Task: estimate the WC result for AlCuCo₂ (P4/mmm, tetragonal) (remark: another spin order may be lower).
Answer: total magnetic moment per formula unit 1.27 μB

Task: estimate the r²SCAN+rVV10 result for Ga₄Zn₃Au₃ (Im3̄m, cubic).
Answer: total spin moment 0.00 μB per formula unit

Task: estimate the r²SCAN+rVV10 result for ThNi3B (Imma).
Answer: net moment 0.00 μB/formula unit

Task: estimate the r2SCAN result for SrBaS₄ (C2, monoclinic).
Answer: net magnetic moment 0.00 μB/formula unit

Q: What does r²SCAN+rVV10 give for Ni₃Cu₂Se₈ (C2/m, monoclinic)?
A: The net magnetic moment is 0.00 μB per formula unit.

Task: estimate the r²SCAN+rVV10 result for MnBi2Te4 (R-3m) (remark: other calculations of this phase find no net moment).
Answer: net magnetic moment per formula unit 5.00 μB

Task: estimate the r2SCAN result for In₃PtSc₄ (P4/mmm, tetragonal).
Answer: total magnetic moment 0.00 μB/formula unit

Q: What does r²SCAN+rVV10 give for KH₄Cl₅ (I4̄2m, tetragonal)?
A: The total spin moment is 0.00 μB/formula unit.